According to r2SCAN with HSE06 band edges, a N-for-O substitution in Li₄WO₅ (lithium tungsten oxide) (P-1) (atomic position 2i: 0.17, 0.81, 0.57) has a ZPL energy for electron capture by the 0 charge state of 3.37 eV, a relaxation energy for electron capture in charge state 0 of 1.46 eV, a mean phonon energy ħω for electron capture at q = 0 of 69 meV, a Huang–Rhys factor (lower bound) for electron capture in the 0 charge state of 21.3 and a PL peak position for radiative electron capture by the 0 charge state of 1.91 eV.
At the r2SCAN with HSE06 band edges level, Al on Hf's site in BaHf(BO3)2 (R-3c) (remark: further charges may be stable) shows a ZPL energy for electron capture by the 0 charge state of 5.08 eV, a relaxation energy for electron capture in charge state 0 of 1.33 eV, a mean phonon energy ħω for electron capture at q = 0 of 86 meV, a classical barrier for nonradiative electron capture in the 0 charge state of 2.64 eV, a PL peak position for radiative electron capture by the 0 charge state of 3.75 eV and an emission FWHM at 300 K for electron capture in charge state 0 of 0.83 eV.
At the r2SCAN with HSE06 band edges level, an In monovacancy in In₃AlP₄ (indium aluminum phosphide) (P-43m) shows a ZPL energy for electron capture by the -1 charge state of 1.04 eV, a relaxation energy for electron capture in charge state -1 of 0.19 eV, a mean phonon energy ħω for electron capture at q = -1 of 26 meV and a PL peak position for radiative electron capture by the -1 charge state of 0.85 eV.
At the r2SCAN with HSE06 band edges level, interstitial O in orthorhombic perovskite PrInO₃ shows a ZPL position for hole capture by a center of charge -2 of 2.17 eV, a Franck–Condon shift for hole capture at charge -2 of 1.19 eV, a mean energy of the phonons coupled to hole capture by a centre of charge -2 of 34 meV, a lower bound on the HR factor for hole capture at charge -2 of 35.3, a crossing-point barrier for nonradiative multiphonon hole capture by the center in charge state -2 of 0.20 eV and a free-to-bound emission peak (radiative hole capture, initial q = -2) of 0.98 eV.
At the r2SCAN with HSE06 band edges level, Al on Ge's site in BaGeTeO6 (P-6c2) (remark: further charges may be stable) shows a ZPL energy for electron capture by the 0 charge state of 3.12 eV, a relaxation energy for electron capture in charge state 0 of 1.59 eV, a mean phonon energy ħω for electron capture at q = 0 of 67 meV, a Huang–Rhys factor (lower bound) for electron capture in the 0 charge state of 23.7, a classical barrier for nonradiative electron capture in the 0 charge state of 0.37 eV and a PL peak position for radiative electron capture by the 0 charge state of 1.53 eV.
At the r2SCAN with HSE06 band edges level, interstitial In in Bi₃InO₆ (bismuth indium oxide) (R-3) (remark: further charges may be stable) shows a ZPL energy for electron capture by the +2 charge state of 1.77 eV, a relaxation energy for electron capture in charge state +2 of 1.07 eV, a mean phonon energy ħω for electron capture at q = +2 of 23 meV, a PL peak position for radiative electron capture by the +2 charge state of 0.71 eV and an emission FWHM at 300 K for electron capture in charge state +2 of 0.57 eV.
According to r2SCAN with HSE06 band edges, P vacancy in Ca3InP3 (Pnma) (site 4c at 0.25 0.25 0.63) (remark: further charges may be stable) has a ZPL energy for electron capture by the +3 charge state of 1.40 eV, a relaxation energy for electron capture in charge state +3 of 0.49 eV, a mean phonon energy ħω for electron capture at q = +3 of 19 meV, a classical barrier for nonradiative electron capture in the +3 charge state of 0.42 eV, a PL peak position for radiative electron capture by the +3 charge state of 0.91 eV and an emission FWHM at 300 K for electron capture in charge state +3 of 0.38 eV.
According to r2SCAN with HSE06 band edges, Zn on the Te site in Zn₂Te₃O₈ (C2/c) (4e (0, 0.87, 0.25)) (remark: further charges may be stable) has a ZPL energy for electron capture by the -1 charge state of 3.25 eV, a relaxation energy for electron capture in charge state -1 of 1.02 eV, a mean phonon energy ħω for electron capture at q = -1 of 59 meV, a Huang–Rhys factor (lower bound) for electron capture in the -1 charge state of 17.5, a classical barrier for nonradiative electron capture in the -1 charge state of 1.21 eV and a PL peak position for radiative electron capture by the -1 charge state of 2.23 eV.
According to r2SCAN with HSE06 band edges, Sb on the Sc site in double perovskite Ba₂ScSbO₆ (remark: further charges may be stable) has a ZPL position for hole capture by a center of charge 0 of 2.72 eV, a Franck–Condon shift for hole capture at charge 0 of 0.91 eV, a mean energy of the phonons coupled to hole capture by a centre of charge 0 of 76 meV, a lower bound on the HR factor for hole capture at charge 0 of 11.9, a crossing-point barrier for nonradiative multiphonon hole capture by the center in charge state 0 of 0.91 eV and a free-to-bound emission peak (radiative hole capture, initial q = 0) of 1.81 eV.
According to r2SCAN with HSE06 band edges, interstitial O in wolframite-type ScNbO₄ has a ZPL position for hole capture by a center of charge -1 of 2.82 eV, a Franck–Condon shift for hole capture at charge -1 of 1.99 eV and a luminescence band width at 300 K for capture of a hole by the defect with charge -1 of 0.80 eV.
At the r2SCAN with HSE06 band edges level, a Cr-for-Bi substitution in Ca₂BiGaO₆ (calcium bismuth gallium oxide) (P2₁/c) shows a ZPL energy for electron capture by the +2 charge state of 1.59 eV, a relaxation energy for electron capture in charge state +2 of 1.02 eV, a mean phonon energy ħω for electron capture at q = +2 of 50 meV, a Huang–Rhys factor (lower bound) for electron capture in the +2 charge state of 20.5 and a classical barrier for nonradiative electron capture in the +2 charge state of 0.08 eV.
At the r2SCAN+rVV10 with HSE06 band edges level, a F-for-O substitution in In₂MoO₄(TeO₃)₂ (P2₁/c) (4e (0.08, 0.05, 0.33)) shows a ZPL position for hole capture by a center of charge 0 of 3.10 eV, a Franck–Condon shift for hole capture at charge 0 of 0.94 eV, a mean energy of the phonons coupled to hole capture by a centre of charge 0 of 68 meV, a lower bound on the HR factor for hole capture at charge 0 of 13.7, a crossing-point barrier for nonradiative multiphonon hole capture by the center in charge state 0 of 1.25 eV and a free-to-bound emission peak (radiative hole capture, initial q = 0) of 2.16 eV.